Calculated properties

## Cu9ZnGa2 (space group P4/mmm)
DFT (r2SCAN) results
stiffness matrix element C11: 176 GPa
stiffness matrix element C12: 131 GPa
stiffness matrix element C13: 139 GPa
stiffness matrix element C33: 171 GPa
stiffness matrix element C44: 88.3 GPa
stiffness matrix element C66: 77.5 GPa

## cubic CaYIrPd (space group F4̄3m, #216)
DFT (r2SCAN) results
stiffness matrix element C11: 139 GPa
stiffness matrix element C12: 77.8 GPa
stiffness matrix element C44: 40.1 GPa

## Y3Au4Ga7 (space group C2/m)
DFT (r2SCAN) results
stiffness matrix element C46: -8.6 GPa

## orthorhombic ScFe₂Si₂ (space group Pbcm, #57)
DFT (r2SCAN) results
stiffness matrix element C44: 114 GPa
stiffness matrix element C55: 77.9 GPa
stiffness matrix element C66: 120 GPa

## monoclinic Sc₆As₃P₂Se (space group C2/m, #12)
DFT (r2SCAN) results
stiffness matrix element C46: -7.9 GPa

## trigonal Bi₄As₂S₃ (space group P3̄m1, #164)
r²SCAN+rVV10 results
stiffness matrix element C11: 110 GPa
stiffness matrix element C12: 29.6 GPa
stiffness matrix element C13: 24.9 GPa
stiffness matrix element C33: 47.9 GPa
stiffness matrix element C44: 27.1 GPa
stiffness matrix element C14: -13.7 GPa

## RuRh5Pt2 (space group I4/mmm)
DFT (r2SCAN) results
stiffness matrix element C11: 446 GPa
stiffness matrix element C12: 216 GPa
stiffness matrix element C13: 203 GPa
stiffness matrix element C33: 433 GPa
stiffness matrix element C44: 161 GPa
stiffness matrix element C66: 202 GPa

## monoclinic Cu₂Si (space group C2/c, #15)
DFT (r2SCAN) results
stiffness matrix element C44: 35.5 GPa
stiffness matrix element C55: 48.1 GPa
stiffness matrix element C66: 69.2 GPa
stiffness matrix element C15: 12.7 GPa
stiffness matrix element C25: -1.4 GPa
stiffness matrix element C35: -5.7 GPa